Calculations on monoclinic CaSrGe2Se4 [P2/m] ((001) in-plane biaxial strain of +2.4%, no out-of-plane cell relaxation) with DFT-PBEsol (remark: doubtful) yield a one-third of the trace of the high-frequency dielectric tensor of 10.39 and an orientationally averaged refractive index in the long-wavelength limit of 3.224.